At the PBEsol level, Ti$_{4}$Zr$_{2}$HfSc (space group Amm2) shows a unit-cell volume of 311.5 Å³ and a number of formula units Z of 2.
At the r2SCAN+rVV10 level, CoHf$_{6}$Se$_{2}$ (space group P$\bar{6}$2m) shows a unit-cell volume of 165.5 Å³ and a number of formula units Z of 1.
According to SevenNet-l3i5 (machine-learned potential), cubic perovskite BaNbO3 (space group Pm-3m) has a unit-cell volume of 71.70 Å³ and a number of atoms in the cell of 5.
According to PBE, AlGa$_{2}$P$_{3}$ (space group P$\bar{3}$m1) has a unit-cell volume (6 atoms) of 101.6 Å³.
According to r2SCAN+rVV10, LaK$_{2}$CsBr$_{6}$ (space group R3) has a unit-cell volume (hexagonal axes) of 1244 Å³, a number of atoms in the cell of 30 and a volume per atom of 41.46 Å³.
At the PBEsol level, VNb$_{2}$Ta$_{3}$N$_{6}$ (space group P$\bar{6}$) shows a unit-cell volume of 131.5 Å³ and a number of atoms in the cell of 12.
At the PBEsol level, Ir$_{4}$Ag$_{2}$Ni (space group Cm) shows a unit-cell volume of 198.3 Å³ and a number of formula units Z of 2.
At the r2SCAN+rVV10 level, C$_{14}$H$_{16}$N$_{2}$ (space group P2$_{1}$/c) shows a unit-cell volume of 538.9 Å³, a number of atoms in the cell of 64 and a volume per atom of 8.420 Å³.
According to r2SCAN, Sr$_{2}$BO$_{3}$Br (space group P$\bar{3}$m1) has a unit-cell volume of 253.8 Å³ and a number of formula units Z of 2.
According to PBEsol, AlPd$_{2}$Sr (space group Pmmn) has a unit-cell volume of 172.3 Å³ and a number of formula units Z of 2.
According to PBE, Li2BiNbO6 (space group R3) has a unit-cell volume (hexagonal axes) of 342.0 Å³ and a number of atoms in the cell of 30.
At the r2SCAN+rVV10 level, FeBrCl (space group P6$_{3}$mc) shows a unit-cell volume of 138.3 Å³, a number of formula units Z of 2 and a volume per atom of 23.05 Å³.
At the r2SCAN level, TiZr$_{4}$C$_{4}$ (space group I4/m) shows a unit-cell volume of 251.9 Å³, a number of formula units Z of 2 and a volume per atom of 13.99 Å³.
According to r2SCAN+rVV10, BiAlCdTe (space group Pmn2$_{1}$) has a unit-cell volume (Z = 2) of 264.1 Å³.
At the r2SCAN level, SnPtIrSb (space group P3m1) shows a unit-cell volume (4 atoms) of 79.84 Å³.
According to PBEsol, Co$_{5}$W (space group Cmmm) has a unit-cell volume of 130.9 Å³ and a number of formula units Z of 2.